Calculated properties

With r²SCAN, we obtain for Rh2ScY in P4/mmm a 400–700 nm absorption cross section per volume of a sphere in water in the small-particle limit of 23 μm²/μm³ and a 700–1350 nm absorption cross section per volume of a sphere in water in the small-particle limit of 5.9 μm²/μm³.